Calculated properties

When cubic CoNiZnSn [No. 216] is calculated with r²SCAN, the plasma frequency is 6.20 eV, the v<sub>F</sub>,rms is 8.79 ×10⁵ m/s, the electrical resistivity times electron MFP is 11.8 ×10⁻¹⁶ Ω m² and the degree of transport spin polarisation is 64 %.
When SrFe4Ge6 [I-42m] is calculated with r²SCAN, the plasma frequency is 1.15 eV, the v<sub>F</sub>,rms is 1.20 ×10⁵ m/s, the electrical resistivity times electron MFP is 52.8 ×10⁻¹⁶ Ω m², the lowest Drude plasma frequency is 1.06 eV, the highest plasma frequency ω<sub>p</sub> in any direction is 1.19 eV and the ρλ along the most favorable axis is 47.7 ×10⁻¹⁶ Ω m².